La4GeSiSe2 (#74) was studied in r²SCAN+rVV10, where its absorption of a small sphere in water (400 to 700 nm) equals 14 μm²/μm³ and its absorption of a small sphere in water (700 to 1350 nm) equals 7.7 μm²/μm³.
Within r2SCAN, the Mg-Ni-Cu compound Mg4NiCu (#124) is found to have an absorption of a small sphere in water (400 to 700 nm) of 15 μm²/μm³ and an absorption of a small sphere in water (700 to 1350 nm) of 2.9 μm²/μm³.
Within r2SCAN, the Y-Pt-Ga compound Y2Pt2Ga (#71) is found to have an absorption of a small sphere in water (400 to 700 nm) of 25 μm²/μm³ and an absorption of a small sphere in water (700 to 1350 nm) of 5.7 μm²/μm³.
Ba2Ge2Si (#12) was studied in r2SCAN, where its absorption of a small sphere in water (400 to 700 nm) equals 17 μm²/μm³ and its absorption of a small sphere in water (700 to 1350 nm) equals 7.7 μm²/μm³.
scandium nickel boride (ScNi12B6) (#166) was studied in r2SCAN, where its absorption of a small sphere in water (400 to 700 nm) equals 19 μm²/μm³ and its absorption of a small sphere in water (700 to 1350 nm) equals 5.3 μm²/μm³.
Within r2SCAN, the La-Mg-Cu-Ga compound LaMgCuGa (#216) is found to have an absorption of a small sphere in water (400 to 700 nm) of 16 μm²/μm³ and an absorption of a small sphere in water (700 to 1350 nm) of 4.5 μm²/μm³.
Within r2SCAN, strontium iridium boride (SrIrB) (#64) is found to have an absorption of a small sphere in water (400 to 700 nm) of 17 μm²/μm³ and an absorption of a small sphere in water (700 to 1350 nm) of 5.9 μm²/μm³.
Within r2SCAN, tantalum copper germanide (Ta4CuGe) (#124) is found to have an absorption of a small sphere in water (400 to 700 nm) of 12 μm²/μm³ and an absorption of a small sphere in water (700 to 1350 nm) of 4.7 μm²/μm³.